crystal & symmetry & theory & theoretical Eg (direct) [eV] & theoretical Eg (with SOC) [eV] \\
\hline
Rb2NaHgF6 & I4/mmm & DFT (r2SCAN) & 0.24 & 0.20 \\